DFT (PBEsol) run on rhombohedral Y2TeSe (space group R3m) finished: volume of the conventional unit cell (hexagonal axes) = 305.8 Å³, number of formula units Z = 3
DFT (r2SCAN) run on tetragonal Ca2Rh3IrSn4 (space group P-4m2) finished: volume of the conventional unit cell (10 atoms) = 213.0 Å³
r2SCAN+rVV10 run on Ca2Mn4As3P (space group P4mm) finished: volume of the conventional unit cell = 195.4 Å³, number of formula units Z = 1
PET-MAD-S 1.6 (machine-learned potential) run on Ti3Al (space group P63/mmc) finished: volume of the unit cell = 133.3 Å³, number of formula units Z = 2
DFT-LDA run on orthorhombic PbS (space group Cmcm) finished: unit cell volume = 193.2 Å³, number of atoms in the cell = 8, volume per atom = 24.15 Å³
r2SCAN+rVV10 run on rhombohedral CsRb3MgI6 (space group R-3c) finished: unit cell volume (hexagonal axes, 66 atoms) = 2930 Å³, volume per atom = 44.39 Å³
r2SCAN+U run on orthorhombic TiRuO4 (space group Pmn21) finished: volume of the conventional unit cell = 126.5 Å³, number of atoms in the cell = 12
SevenNet-0 (machine-learned potential) run on hexagonal CrN (space group P-62m) finished: volume of the unit cell = 54.31 Å³, number of formula units Z = 3
DFT (r2SCAN) run on Pd2ZnIn (space group Fm-3m) finished: volume of the unit cell = 252.0 Å³, number of formula units Z = 4, volume per atom = 15.75 Å³
DFT (PBEsol) run on tetragonal TiAlN2 (space group I-42d) finished: cell volume V (Z = 4) = 179.5 Å³
hybrid DFT (HSE06) run on SrHI3O9 (space group P21/c) finished: volume of the conventional unit cell = 863.5 Å³, number of formula units Z = 4
BEEF-vdW run on rhombohedral In2Ga2S3Se (space group R3m) finished: unit cell volume (hexagonal axes) = 658.3 Å³, number of formula units Z = 3, volume per atom = 27.43 Å³